Computed values

When electrons as charge carriers in BaCdAsF in #129 is calculated with r²SCAN with spin–orbit coupling, the Seebeck coefficient α for a doping density of 1e+18/cm³ at 300 K is -369 uV/K, the Seebeck coefficient α for a doping density of 1e+19/cm³ at 300 K is -183 uV/K and the Seebeck coefficient α for a doping density of 1e+20/cm³ at 300 K is -56 uV/K. We ran HSE06 with spin–orbit coupling on electrons as charge carriers in orthorhombic antiperovskite Ca<sub>3</sub>SiO in #62 and found that its Seebeck coefficient α for a doping density of 1e+18/cm³ at 300 K is -363 uV/K, its Seebeck coefficient α for a doping density of 1e+19/cm³ at 300 K is -178 uV/K and its Seebeck coefficient α for a doping density of 1e+20/cm³ at 300 K is -59 uV/K. We ran HSE06 with spin–orbit coupling on holes in α-KNO3 in Pnma (remark: The holes are so heavy that they may hop rather than move in bands, which the calculation assumes) and found that its Seebeck coefficient α for a doping density of 1e+18/cm³ at 300 K is 769 uV/K, its Seebeck coefficient α for a doping density of 1e+19/cm³ at 300 K is 570 uV/K, its Seebeck coefficient α for a doping density of 1e+20/cm³ at 300 K is 372 uV/K and its Seebeck coefficient α for a doping density of 1e+21/cm³ at 300 K is 178 uV/K. We ran HSE06 with spin–orbit coupling on holes in the valence band of Cu<sub>2</sub>ScInO<sub>4</sub> in #164 and found that its Seebeck coefficient α for a doping density of 1e+18/cm³ at 300 K is 776 uV/K, its Seebeck coefficient α for a doping density of 1e+19/cm³ at 300 K is 577 uV/K, its Seebeck coefficient α for a doping density of 1e+20/cm³ at 300 K is 379 uV/K and its Seebeck coefficient α for a doping density of 1e+21/cm³ at 300 K is 184 uV/K. We ran r²SCAN with spin–orbit coupling on holes in Ba4Au2AsP in P2/m (remark: The undoped crystal's own electrons and holes change the coefficient by 10 μV/K or more up to 10¹⁹ per cm³ at 600 K and up to 10²⁰ at 900 K, and the second set's often at heavier doping and lower temperature too. Those values, of which some even have their sign reversed, hang on the gap, and on giving electrons and holes the same relaxation time. r2SCAN usually makes a gap too narrow. HSE06 gives these bands a gap of 0.93 eV) and found that its Seebeck coefficient α for a doping density of 1e+18/cm³ at 300 K is 682 uV/K, its Seebeck coefficient α for a doping density of 1e+19/cm³ at 300 K is 484 uV/K, its Seebeck coefficient α for a doping density of 1e+20/cm³ at 300 K is 293 uV/K and its Seebeck coefficient α for a doping density of 1e+21/cm³ at 300 K is 132 uV/K. We ran r²SCAN with spin–orbit coupling on holes in the valence band of Ag<sub>2</sub>CdSiTe<sub>2</sub>Se<sub>2</sub> in #5 (remark: The undoped crystal's own electrons and holes change the coefficient by 10 μV/K or more up to 10¹⁹ per cm³ at 900 K, and the second set's often at heavier doping and lower temperature too. Those values hang on the gap, and on giving electrons and holes the same relaxation time. r2SCAN usually makes a gap too narrow. HSE06 gives these bands a gap of 1.18 eV) and found that its Seebeck coefficient α for a doping density of 1e+18/cm³ at 300 K is 489 uV/K, its Seebeck coefficient α for a doping density of 1e+19/cm³ at 300 K is 308 uV/K, its Seebeck coefficient α for a doping density of 1e+20/cm³ at 300 K is 179 uV/K and its Seebeck coefficient α for a doping density of 1e+21/cm³ at 300 K is 70 uV/K. When holes in the valence band of BaIr<sub>4</sub>S<sub>8</sub> in #12 is calculated with HSE06 with spin–orbit coupling, the Seebeck coefficient α for a doping density of 1e+18/cm³ at 300 K is 602 uV/K, the Seebeck coefficient α for a doping density of 1e+19/cm³ at 300 K is 406 uV/K, the Seebeck coefficient α for a doping density of 1e+20/cm³ at 300 K is 228 uV/K and the Seebeck coefficient α for a doping density of 1e+21/cm³ at 300 K is 87 uV/K. When electrons as charge carriers in K<sub>3</sub>NaW<sub>2</sub>O<sub>8</sub> in #15 is calculated with r²SCAN with spin–orbit coupling (remark: The electrons are so heavy that they may hop rather than move in bands, which the calculation assumes), the Seebeck coefficient α for a doping density of 1e+18/cm³ at 300 K is -674 uV/K, the Seebeck coefficient α for a doping density of 1e+19/cm³ at 300 K is -475 uV/K, the Seebeck coefficient α for a doping density of 1e+20/cm³ at 300 K is -278 uV/K and the Seebeck coefficient α for a doping density of 1e+21/cm³ at 300 K is -83 uV/K. When electrons as charge carriers in YAlSi in #63 is calculated with r²SCAN with spin–orbit coupling (remark: The undoped crystal's own electrons and holes change the coefficient by 10 μV/K or more up to 10²¹ per cm³ at 300 K, up to 10²¹ at 600 K and up to 10²¹ at 900 K, and the second set's often at heavier doping and lower temperature too. Those values, of which some even have their sign reversed, hang on the overlap, and on giving electrons and holes the same relaxation time. r2SCAN can close a real gap), the Seebeck coefficient α for a doping density of 1e+18/cm³ at 300 K is 4 uV/K, the Seebeck coefficient α for a doping density of 1e+19/cm³ at 300 K is 4 uV/K, the Seebeck coefficient α for a doping density of 1e+20/cm³ at 300 K is 5 uV/K and the Seebeck coefficient α for a doping density of 1e+21/cm³ at 300 K is 5 uV/K. We ran r²SCAN with spin–orbit coupling on holes in the valence band of Ge<sub>2</sub>Sb<sub>2</sub>S<sub>5</sub> in #164 (remark: The undoped crystal's own electrons and holes change the coefficient by 10 μV/K or more up to 10²⁰ per cm³ at 300 K, up to 10²⁰ at 600 K and up to 10²¹ at 900 K, and the second set's often at heavier doping and lower temperature too. Those values, of which some even have their sign reversed, hang on the overlap, and on giving electrons and holes the same relaxation time. r2SCAN can close a real gap. HSE06 gives these bands a gap of 0.07 eV) and found that its Seebeck coefficient α for a doping density of 1e+18/cm³ at 300 K is -18 uV/K, its Seebeck coefficient α for a doping density of 1e+19/cm³ at 300 K is -15 uV/K, its Seebeck coefficient α for a doping density of 1e+20/cm³ at 300 K is 12 uV/K and its Seebeck coefficient α for a doping density of 1e+21/cm³ at 300 K is 24 uV/K. When electrons as charge carriers in Pb<sub>2</sub>ZrTiO<sub>6</sub> in #160 is calculated with r²SCAN with spin–orbit coupling, the Seebeck coefficient α for a doping density of 1e+18/cm³ at 300 K is -668 uV/K, the Seebeck coefficient α for a doping density of 1e+19/cm³ at 300 K is -470 uV/K, the Seebeck coefficient α for a doping density of 1e+20/cm³ at 300 K is -277 uV/K and the Seebeck coefficient α for a doping density of 1e+21/cm³ at 300 K is -114 uV/K. We ran HSE06 with spin–orbit coupling on electrons as charge carriers in CuAu-ordered Ga<sub>0.5</sub>Al<sub>0.5</sub>N and found that its Seebeck coefficient α for a doping density of 1e+18/cm³ at 300 K is -330 uV/K, its Seebeck coefficient α for a doping density of 1e+19/cm³ at 300 K is -149 uV/K and its Seebeck coefficient α for a doping density of 1e+20/cm³ at 300 K is -44 uV/K. We ran r²SCAN with spin–orbit coupling on electrons as charge carriers in orthorhombic KSCN and found that its Seebeck coefficient α for a doping density of 1e+18/cm³ at 300 K is -580 uV/K, its Seebeck coefficient α for a doping density of 1e+19/cm³ at 300 K is -383 uV/K, its Seebeck coefficient α for a doping density of 1e+20/cm³ at 300 K is -199 uV/K and its Seebeck coefficient α for a doping density of 1e+21/cm³ at 300 K is -68 uV/K. We ran HSE06 with spin–orbit coupling on holes in the valence band of TcP<sub>3</sub> in #62 and found that its Seebeck coefficient α for a doping density of 1e+18/cm³ at 300 K is 544 uV/K, its Seebeck coefficient α for a doping density of 1e+19/cm³ at 300 K is 348 uV/K, its Seebeck coefficient α for a doping density of 1e+20/cm³ at 300 K is 169 uV/K and its Seebeck coefficient α for a doping density of 1e+21/cm³ at 300 K is 61 uV/K. When electrons as charge carriers in gamma-Si<sub>3</sub>N<sub>4</sub> in #227 is calculated with r²SCAN with spin–orbit coupling, the Seebeck coefficient α for a doping density of 1e+18/cm³ at 300 K is -469 uV/K, the Seebeck coefficient α for a doping density of 1e+19/cm³ at 300 K is -275 uV/K, the Seebeck coefficient α for a doping density of 1e+20/cm³ at 300 K is -107 uV/K and the Seebeck coefficient α for a doping density of 1e+21/cm³ at 300 K is -26 uV/K. When holes in the valence band of hydrohalite (NaCl·2H<sub>2</sub>O) is calculated with r²SCAN with spin–orbit coupling (remark: The holes are so heavy that they may hop rather than move in bands, which the calculation assumes), the Seebeck coefficient α for a doping density of 1e+18/cm³ at 300 K is 788 uV/K, the Seebeck coefficient α for a doping density of 1e+19/cm³ at 300 K is 590 uV/K, the Seebeck coefficient α for a doping density of 1e+20/cm³ at 300 K is 391 uV/K and the Seebeck coefficient α for a doping density of 1e+21/cm³ at 300 K is 192 uV/K.